Simulation summary

HSE06 predicts that MnPtSeS3 [Pm] (remark: not the ground state) has a magnetic moment per formula unit of 3.0 μB. HSE06 gives EuO [Fm-3m] a magnetic moment of 7.0 μB per formula unit. r2SCAN predicts that Al9Si2O16(BO3) [Cm] has a magnetic moment per formula unit of 0.00 μB. r2SCAN gives CuV3O8 [P-1] a magnetic moment per formula unit of 0.00 μB.